DFT results

LaPdPtIn2 (P4/nmm)
functional: r2SCAN
Pt 5d electron count per atom (filled states): 9.0
occupied Pt 5d band centre relative to E_F: -3.20 eV
In 5s electron count per atom (filled states): 1.2
occupied In 5s band centre relative to E_F: -5.87 eV
In 5p electron count per atom (filled states): 2.1
occupied In 5p band centre relative to E_F: -2.70 eV

NbPtAu (Cmcm)
functional: PET-MAD-S 1.6 (machine-learned potential)
heat of formation: -0.50 eV/atom

HgBeTe2 (I-42d), Be self-interstitial (Be(i))
functional: DD-RSH-CAM
remark: further charges may be stable
(2+/0) level relative to the valence band maximum: 0.93 eV
(2+/0) level's depth below the conduction band minimum: 1.19 eV

C2H14F2Fe2N2O10S2 (P-1)
functional: r2SCAN+U+rVV10
elastic modulus c11: 53.0 GPa
elastic modulus c12: 27.2 GPa
elastic modulus c13: 23.9 GPa
elastic modulus c22: 91.8 GPa
elastic modulus c23: 29.0 GPa
elastic modulus c33: 62.8 GPa

PdRuMoO6 (P-1)
functional: r2SCAN
remark: the magnetic order is undecided
max. atomic moment: 1.03 μ_B
saturation magnetisation μ_0M_s: 0.11 T
absolute DOS spin polarization at E_F: 99 %
ferromagnetic stabilization energy relative to the lowest competing magnetic order: -3 meV per magnetic atom

V2Te9(110) surface (C2/c), outermost layer 2 Te, subsurface V, from the bulk band edges
functional: r2SCAN+rVV10
CBM depth below vacuum: 4.63 eV

Sr2Mg2Zn3 (C2/m)
functional: r2SCAN
PDOS(E_F) of strontium 4d orbitals per eV per atom of Sr: 0.68
PDOS(E_F) of zinc 3d orbitals per eV per atom of Zn: 0.005

Pb2O3 (Cmcm)
functional: r2SCAN+rVV10
remark: without LO-TO splitting
top zone-centre optical mode: 551 cm⁻¹